According to r²SCAN, substitutional N on the Si site at the NiSi(212)/Si(001) interface (1.69 × 10¹⁴ atoms per square centimeter) (remark: another sort of site lies lower; an idealized interface; this method failed its lab check) has an n-SBH shift relative to the undoped interface of -0.01 eV.
According to HSE, Cl as an interstitial at the interface of Ti(0001) on 4H-SiC(0001) (3.05×10¹⁴ per cm²) (remark: a lone dopant may differ; an idealized interface; the same calculation in r2SCAN failed its lab check on Si and Ge) has an n-SBH shift relative to the undoped interface of 0.01 eV.
According to HSE, substitutional Sn on the Si site at the Ti5Si3(10-11)/Si(001) interface (1.69 × 10¹⁴ atoms per square centimeter) (remark: another sort of site lies lower; an idealized interface; the same calculation in r2SCAN failed its lab check) has an n-SBH shift relative to the undoped interface of -0.03 eV.
According to r²SCAN, In impurity on a mixed (Ge,Si) site at the interface between PtSi(110) and Si0.5Ge0.5(111) (0.63 × 10¹⁴ atoms per square centimeter) (remark: the Fermi level reaches a band edge; an idealized interface; this method failed its lab check) has an n-SBH shift relative to the undoped interface of -0.01 eV.
According to HSE, substitutional In on the Si site at the NiSi(100)/Si(111) interface (1.3 × 10¹⁴ atoms per square centimeter) (remark: an idealized interface; the same calculation in r2SCAN failed its lab check) has an n-SBH shift relative to the undoped interface of 0.02 eV.
According to r²SCAN, CoSi2(001)//Si0.5Ge0.5(001) interface, B on Ge/Si site (0.81 × 10¹⁴ atoms per square centimeter) (remark: another sort of site lies lower; the Fermi level reaches a band edge; an idealized interface; this method failed its lab check) has an n-SBH shift relative to the undoped interface of 0.14 eV.
According to r²SCAN, substitutional C on the Si site at the ZrSi2(010)/Si(001) interface (0.42 × 10¹⁴ atoms per square centimeter) (remark: another sort of site lies lower; an idealized interface; this method failed its lab check) has an n-SBH shift relative to the undoped interface of 0.03 eV.
At the r²SCAN level, substitutional Al on the Si site at the NiSi(100)/Si(111) interface (0.65 × 10¹⁴ atoms per square centimeter) (remark: an idealized interface; this method failed its lab check) shows an n-SBH shift relative to the undoped interface of 0.02 eV.